MoTi2Nb (Fm-3m) by rev-vdW-DF2 -> unit cell volume 260.8 Å³, number of atoms in the cell 16, volume per atom 16.30 Å³
AlGaIn2Sb2AsP (Cm) by HSE06 hybrid DFT -> volume of the unit cell 446.6 Å³, number of formula units Z 2, volume per atom 27.91 Å³
Sn4SrBa3O12 (Pmm2) by GGA-PBEsol -> unit cell volume 279.2 Å³, number of formula units Z 1
BaAg2Cl6 (Immm) by r2SCAN+rVV10 -> conventional cell volume 468.4 Å³, number of atoms in the cell 18, volume per atom 26.02 Å³
YBa5O6 (C2/m) by r2SCAN+rVV10 -> unit-cell volume (24 atoms) 463.9 Å³
TiWTa2 (Fm-3m) by DFT-LDA -> unit-cell volume (Z = 4) 260.9 Å³
LiPd2Sn (Fm-3m) by PW91 -> unit cell volume 259.9 Å³, number of atoms in the cell 16
Cu2Co (I4/mmm) by EAM (force field) -> unit cell volume 69.61 Å³, number of formula units Z 2, volume per atom 11.60 Å³
AlMg2LiSe4 (I-4) by SevenNet-l3i5 (machine-learned potential) -> unit cell volume 403.7 Å³, number of formula units Z 2, volume per atom 25.23 Å³
HgMgS2 (P-4m2) by HSE06 hybrid DFT -> cell volume 96.92 Å³, number of atoms in the cell 4
GaTlLiKF6 (F-43m) by r2SCAN meta-GGA -> unit-cell volume 527.2 Å³, number of formula units Z 4, volume per atom 13.18 Å³
CsTbSe2 (P63/mmc) by GGA-PBE -> cell volume 265.4 Å³, number of formula units Z 2
Al2Ca27Sr13P28 (P3) by LAK -> cell volume (70 atoms) 2000 Å³
Al3K4Si3O12Cl sodalite by r2SCAN meta-GGA -> volume of the conventional unit cell 800.4 Å³, number of atoms in the cell 46, volume per atom 17.40 Å³
Au2AgLa3 (P4/mmm) by r2SCAN meta-GGA -> conventional cell volume 162.9 Å³, number of formula units Z 1
Lu2BaTe4 (Pnma) by r2SCAN+rVV10 -> cell volume V 956.2 Å³, number of atoms in the cell 28
InLaSi2 (P-3m1) by GGA-PBEsol -> conventional cell volume 183.1 Å³, number of formula units Z 2
Ga2InP3 (P3m1) by GGA-PBEsol -> cell volume (6 atoms) 130.9 Å³, volume per atom 21.82 Å³
C4H2Cl2N4O3 (P21/c) by r2SCAN+rVV10 -> unit cell volume 756.0 Å³, number of formula units Z 4
HgZn5S3Se3 (P3m1) by Stillinger-Weber (force field) -> unit cell volume 267.0 Å³, number of formula units Z 1
AgCu (P-6m2) by HSE06 hybrid DFT -> cell volume 30.22 Å³, number of atoms in the cell 2, volume per atom 15.11 Å³
TaTeS (P-3m1) by r2SCAN+D4 -> unit cell volume 142.7 Å³, number of formula units Z 2
NaCl-type mercury sulfide by DFT-LDA -> unit cell volume 159.2 Å³, number of formula units Z 4
Mn2CuSrO6 (C2/m) by GGA-PBE -> conventional cell volume 264.0 Å³, number of formula units Z 2